First-principles data

r2SCAN+D4 gives CuInI₄ (P2/m) a cell volume V (Z = 1) of 202.2 Å³. GGA-PBEsol gives Sc₂Zr₃N₄ (P3̄m1) a volume of the unit cell of 115.5 Å³ and a number of atoms in the cell of 9. r2SCAN+rVV10 gives PuOCl₄ (I4/m) a unit cell volume of 306.2 Å³, a number of atoms in the cell of 12 and a volume per atom of 25.52 Å³. r²SCAN gives LiAl₃V₂S₈ (Imm2) a cell volume V (28 atoms) of 503.2 Å³. MACE-MPA-0 (machine-learned potential) predicts that ordered In₀.₇₅Al₀.₁₂₅Ga₀.₁₂₅S (Amm2) has a conventional cell volume of 861.8 Å³ and a number of atoms in the cell of 32. GGA-PBEsol predicts that GaAs (gallium monoarsenide) (Cmc2₁) has a unit cell volume of 181.1 Å³ and a number of atoms in the cell of 8. GGA-PBE gives SiO₂ (silicon(IV) oxide) (Fd3̄m) a unit cell volume (Z = 8) of 425.4 Å³. r²SCAN predicts that FeSi₂ (iron disilicide) (Fm3̄m) has a unit cell volume of 154.8 Å³ and a number of formula units Z of 4. PBE+U predicts that Mn₂Fe₃O₈ (Cmce) has a cell volume of 604.8 Å³ and a number of atoms in the cell of 52. GGA-PBEsol predicts that L12 PdCu₃ (Pm3̄m) has a unit cell volume of 48.80 Å³ and a number of formula units Z of 1. r²SCAN gives SnGeC2 (Cm) a unit cell volume of 333.0 Å³ and a number of formula units Z of 6. r²SCAN predicts that PbO (plumbous oxide) (R3) has a unit cell volume (hexagonal axes, Z = 12) of 498.0 Å³ and a volume per atom of 20.75 Å³. r²SCAN predicts that Sc3Co8Zn (R3m) has a cell volume V (hexagonal axes) of 479.9 Å³ and a number of atoms in the cell of 36. r²SCAN predicts that CaAgGe₂ (P2₁/m) has a volume of the unit cell (8 atoms) of 169.8 Å³. GGA-PBE gives CeTa₃PtB₄ (Imm2) a unit-cell volume (18 atoms) of 236.7 Å³. vdW-DF3-opt2 predicts that Sr₂Al₃ (Fdd2) has a volume of the conventional unit cell of 1098 Å³, a number of formula units Z of 8 and a volume per atom of 27.45 Å³.